First-principles data

Pd2BiLiO4 [P4/nmm, No. 129] by HSE06 => unit-cell volume (Z = 2) 210.4 Å³
TaSi5Ge6 [C2, No. 5] by GFN1-xTB (tight binding) => unit-cell volume (24 atoms) 551.8 Å³
GaInScMg [Pmmm, No. 47] by PET-OMat-S (machine-learned potential) => unit-cell volume (4 atoms) 81.35 Å³
AuGe63 [P-43m] by r2SCAN => unit-cell volume 1467 Å³, number of formula units Z 1
TaMoTe4 [Pmma] by r2SCAN+rVV10 => unit-cell volume (Z = 2) 315.0 Å³
vacancy-ordered double perovskite Cs2TeBr6 by HSE06 => unit-cell volume 1408 Å³, number of formula units Z 4
ordered SrHf0.25Zr0.75O3 [P4/m, No. 83] by SevenNet-0 (machine-learned potential) => unit-cell volume 285.4 Å³, number of atoms in the cell 20
Al3AuNb12 [Pmmm, No. 47] by r2SCAN => unit-cell volume 280.0 Å³, number of formula units Z 1, volume per atom 17.50 Å³
CaWO3 [R-3c] by r2SCAN => unit-cell volume (hexagonal axes) 356.4 Å³, number of atoms in the cell 30, volume per atom 11.88 Å³
U2CoC2 [I4/mmm] by LDA => unit-cell volume (Z = 2) 130.8 Å³
MoN [P6_3/mmc, No. 194] by r2SCAN+SOC => unit-cell volume (Z = 4) 79.90 Å³
Sc5Si3 [P63/mcm] by HSE06+D3 => unit-cell volume (Z = 2) 297.0 Å³
GaKI2 [P4/mmm, No. 123] by r2SCAN => unit-cell volume (4 atoms) 160.8 Å³
Cd3PdBa3 [Imm2, No. 44] by r2SCAN => unit-cell volume 499.7 Å³, number of atoms in the cell 14
ZnPbF6 [R-3, No. 148] by r2SCAN => unit-cell volume (hexagonal axes) 331.9 Å³, number of atoms in the cell 24, volume per atom 13.83 Å³
C14 ZrAl2 [P63/mmc] by r2SCAN => unit-cell volume (Z = 4) 211.0 Å³
MgTiNi2H6 [Amm2] by r2SCAN => unit-cell volume (20 atoms) 144.0 Å³
PdBi [I41/a] by r2SCAN => unit-cell volume 687.4 Å³, number of atoms in the cell 32
RhTi2Si2 [P4/mbm, No. 127] by r2SCAN => unit-cell volume 145.2 Å³, number of formula units Z 2
HfAg3F7 [Cm, No. 8] by HSE06 => unit-cell volume (22 atoms) 350.0 Å³, volume per atom 15.91 Å³
NaCl-type CaSe by r2SCAN-L => unit-cell volume 206.5 Å³, number of atoms in the cell 8
V2Ce [P6/mmm, No. 191] by HSE06 => unit-cell volume (3 atoms) 56.04 Å³
AlIn6 [C2/m, No. 12] by r2SCAN (remark: doubtful: it relaxed to a cell whose proportions differ from the given one's by over 8%) => unit-cell volume 355.0 Å³, number of atoms in the cell 14
ordered NaAgBr1.5I0.5 [P4/mmm, No. 123] by vdW-DF-cx => unit-cell volume 210.4 Å³, number of atoms in the cell 8, volume per atom 26.29 Å³